Co<sub>4</sub>Ni<sub>3</sub>Pt [P2/m]; EAM (force field); cell volume per atom: 11 Å³ per atom
Bi<sub>2</sub>O<sub>3</sub> [P4<sub>2</sub>/nmc]; r²SCAN; energy above the convex hull: 13 meV per atom; E<sub>coh</sub>: 3.89 eV/atom; mass density: 9.07 g/cm³; heat of formation with spin-orbit effects included: -1.099 eV/atom [measured: Bi2O3 (P21/c): cohesive energy = 1735.6 kJ/mol (298.15 K, enthalpy of atomisation at 298 K); Bi2O3 (monoclinic, P21/c): formation enthalpy = -574 kJ/mol (298 K); Bi2O3 (α (bismite), P21/c): density = 9.37 g/cm³ (calculated from unit cell, X-ray density)]